First-principles data

Compound, Space group, Functional, Remark, Result
MgTiAg4, #65, HSE06, -, volume of the conventional unit cell (12 atoms) 207.4 Å³; volume per atom 17.28 Å³
ZnAuGaO3, R3m, r2SCAN, -, volume of the conventional unit cell (hexagonal axes) 215.8 Å³; number of atoms in the cell 18; volume per atom 11.99 Å³
rock-salt ScP, -, PBE, -, volume of the conventional unit cell 150.2 Å³; number of formula units Z 4
Ba2Pt3AuSn4, P-4m2, PBEsol, -, volume of the conventional unit cell (Z = 1) 240.4 Å³
Ba2RuO5, #123, r2SCAN, -, volume of the conventional unit cell 133.1 Å³; number of atoms in the cell 8
Ti2AlN MAX phase, -, PBEsol, -, volume of the conventional unit cell 103.0 Å³; number of formula units Z 2; volume per atom 12.87 Å³
Dy(SeO3)Cl, #62, r2SCAN, -, volume of the conventional unit cell (24 atoms) 444.2 Å³
LiRbKAs, #216, SCAN, -, volume of the conventional unit cell 516.4 Å³; number of formula units Z 4
VS2, #194, LDA, doubtful, volume of the conventional unit cell 181.7 Å³; number of atoms in the cell 12
ScMn2Ga5, #139, r2SCAN, -, volume of the conventional unit cell 248.6 Å³; number of formula units Z 2
Cs2CaCd2Te4, #12, MACE-MPA-0 (machine-learned potential), -, volume of the conventional unit cell 721.3 Å³; number of formula units Z 2
LuPd4, #87, r²SCAN+rVV10, -, volume of the conventional unit cell (Z = 2) 161.8 Å³; volume per atom 16.18 Å³
O3-type NaCoO2, -, PBEsol, -, "volume of the conventional unit cell (hexagonal axes, Z = 3) 111.3 Å³"
GeSiO4, P21, PBE, -, volume of the conventional unit cell 184.3 Å³; number of formula units Z 2
Nd2Se3, P-3m1, SevenNet-0 (machine-learned potential), -, volume of the conventional unit cell 144.4 Å³; number of formula units Z 1
MgSe2, #58, HSE06, -, volume of the conventional unit cell 138.4 Å³; number of formula units Z 2; volume per atom 23.06 Å³